The (10-1) surface of YZr4O9 (P1) (ending in 4 O over Zr, from the bulk band edges) was studied in HSE, where its surface ionization potential (IP) equals 2.95 eV.
When CaAl2Si3O10·3H2O (Cc) is measured, the refractive index is 1.5 (scolecite, mean over the principal directions) and the size of the birefringence is 0.007 (scolecite, at 589 nm). Within r2SCAN shifted to the HSE06 gap, CaAl2Si3O10·3H2O (Cc) is found to have a static index of refraction (electronic only) of 1.50, a high-frequency dielectric constant of 2.26, a n at 589 nm of 1.51, a long-wavelength Δn of 0.015, a 589 nm birefringence of 0.016 and an Abbe no. of 80.
ordered Al2CS0.5Se0.5 (I-4) was studied in GGA-PBEsol, where its calculated band gap equals 1.36 eV.
ErNaS2 (R-3m) was studied in r²SCAN, where its per-axis u_rms of Na at T = 0 K equals 7.0 pm, its per-axis u_rms of Na at T = 300 K equals 12.8 pm, its per-axis u_rms of S at T = 0 K equals 5.1 pm, its per-axis u_rms of S at T = 300 K equals 8.9 pm, its per-axis u_rms of Er at T = 0 K equals 3.4 pm and its per-axis u_rms of Er at T = 300 K equals 8.6 pm.